crystal & symmetry & case & theory & work function [eV] \\
\hline
hexagonal LaSi10 & P6_3/mmc & (10-10) face, outermost layer 2 Si, subsurface 2 Si and Si & DFT-r2SCAN & 4.56 \\
rhombohedral Ta5Ga2C3 & R-3m & (01-18) face & DFT-r2SCAN & 3.87 \\